First-principles data

## Na6CdCl8 (space group Fm-3m), interstitial H
HSE results
transition level above valence band (+1/-1): 3.67 eV
transition level below conduction band (+1/-1): 1.93 eV

## β-trisilicon tetranitride, substitutional Ga on the Si site (Ga_Si)
r²SCAN with HSE06 band edges results
remark: further charges may be stable
transition level above valence band (0/-1): 0.90 eV
transition level below conduction band (0/-1): 4.87 eV